DFT results

PET-MAD-S 1.6+D3(BJ) (machine-learned potential) gives AsFCl2 (Cm) (pressurized to 2 GPa) (remark: doubtful: it relaxed to a cell whose proportions differ from the given one's by over 8%) an atomic volume of 22.5 Å³/atom. HSE06 + SOC gives Ca2GaGeN (P21/m) an undoped thermopower at 300 K with ∇T along the direction of best electrical conduction of 527 μV/K, an undoped thermopower at 600 K with ∇T along the direction of best electrical conduction of 302 μV/K, an undoped thermopower at 900 K with ∇T along the direction of best electrical conduction of 232 μV/K, an intrinsic thermopower along the second most conductive direction at 300 K of -379 μV/K, an intrinsic thermopower along the second most conductive direction at 600 K of -239 μV/K and an intrinsic thermopower along the second most conductive direction at 900 K of -182 μV/K. r2SCAN gives Li2HfSe2S (Immm) a principal EFG component Vzz at the Li site of -0.068 ×10²¹ V/m², an asymmetry parameter of the electric field gradient at Li of 0.34, a Li NQCC (absolute value) of 0.066 MHz, a frequency of the uppermost Li NQR line of 0.033 MHz, a principal EFG component Vzz at the Hf site of 8.79 ×10²¹ V/m² and an asymmetry parameter of the electric field gradient at Hf of 0.47. r2SCAN gives ScHfZn4 (Pmmm) a Hf NQCC (absolute value) of 2240 MHz and a frequency of the uppermost Hf NQR line of 480 MHz. r2SCAN predicts that ZrRhPtGa (I-4m2) has a reflectivity at 450 nm of 52 %, a reflectivity at 550 nm of 57 %, a reflectivity at 633 nm of 55 % and a reflectivity at 650 nm of 54 %. r2SCAN with HSE06 band edges predicts that a Hf2Ga3 contact to β-Ga2O3(100) (remark: this method failed its lab check) has an electron barrier height of 0.08 eV and a hole barrier height of 4.11 eV. r2SCAN+rVV10 gives tetragonal lead titanate (100) grown on cubic boron nitride (100) a work per unit area to separate the interface into two free surfaces of 2.89 J m-2, a closest atomic contact across the interface of 1.37 Å and a dipole potential step across the interface of -0.68 eV. HSE06 gives NbOI2(401) (C2) (I termination above I, NbO, I and NbO, from the bulk band edges) a surface ionization energy of 6.16 eV. r2SCAN gives La4Ru2Pt (Cc) a ⟨V_Bader⟩(La) of 23.5 Å^3, a ⟨V_Bader⟩(Ru) of 29.5 Å^3 and a ⟨V_Bader⟩(Pt) of 31.5 Å^3. HSE06 gives CdZnSi2Sb3P (P1) an atomic volume of 26.4 Å³/atom. PBEsol predicts that Hf2MoIn (P4/mmm) has a density of states within about 0.2 eV of the Fermi energy of 0.559 states/eV per atom, a mean magnitude of the group velocity on the Fermi surface of 4.281 10⁵ m/s, a G_Hill of 59.24 GPa, a polycrystalline Young's modulus (Hill) of 155.1 GPa, an elastic stiffness c11 of 225.8 GPa and an elastic stiffness c12 of 102.9 GPa. r2SCAN gives Sc5RuIr4 (P4/mmm) an absorptive part of the interband relative permittivity at 3 eV of 9.0 and an absorptive part of the interband relative permittivity at 5 eV of 19.